First-principles data

At the Boltzmann equation in PET-MAD, on a structure that the potential relaxed and DFT didn't level, triclinic CuCdSi3Sb5 in #1 (temperature: 300) shows an average lattice thermal conductivity at 300 K from the Boltzmann transport equation with a machine-learned potential of 9.18 W/(m K), a largest eigenvalue of the κl tensor at 300 K (MLIP + BTE) of 9.64 W/(m K), a smallest principal value of the MLIP-based BTE lattice thermal conductivity tensor at 300 K of 8.86 W/(m K), an anisotropy factor κ_lat(max)/κ_lat(min) at T = 300 K from the BTE with MLIP force constants of 1.09, a direction-averaged LTC in the isotopically pure limit at 300 K (MLP-based phonon BTE) of 9.32 W/(m K) and a mean frequency-normalised phonon linewidth at 300 K from MLIP-based Boltzmann transport of 0.93 %. At the Boltzmann equation in PET-OMat, on a structure that the potential relaxed and DFT didn't level, tetragonal barium neodymium platinum oxide (BaNd2PtO5) in #127 (temperature: 300) shows an average lattice thermal conductivity at 300 K from the Boltzmann transport equation with a machine-learned potential of 2.27 W/(m K), a largest eigenvalue of the κl tensor at 300 K (MLIP + BTE) of 2.64 W/(m K), a smallest principal value of the MLIP-based BTE lattice thermal conductivity tensor at 300 K of 2.09 W/(m K), an anisotropy factor κ_lat(max)/κ_lat(min) at T = 300 K from the BTE with MLIP force constants of 1.26, a direction-averaged LTC in the isotopically pure limit at 300 K (MLP-based phonon BTE) of 2.28 W/(m K) and a mean frequency-normalised phonon linewidth at 300 K from MLIP-based Boltzmann transport of 3.95 %. At the Boltzmann equation in PET-OMat, on a structure that the potential relaxed and DFT didn't level, orthorhombic magnesium manganese fluoride (MgMnF4) in #65 (temperature: 300) shows an average lattice thermal conductivity at 300 K from the Boltzmann transport equation with a machine-learned potential of 9.70 W/(m K), a largest eigenvalue of the κl tensor at 300 K (MLIP + BTE) of 13.05 W/(m K), a smallest principal value of the MLIP-based BTE lattice thermal conductivity tensor at 300 K of 7.34 W/(m K), an anisotropy factor κ_lat(max)/κ_lat(min) at T = 300 K from the BTE with MLIP force constants of 1.78, a direction-averaged LTC in the isotopically pure limit at 300 K (MLP-based phonon BTE) of 9.73 W/(m K) and a mean frequency-normalised phonon linewidth at 300 K from MLIP-based Boltzmann transport of 2.33 %.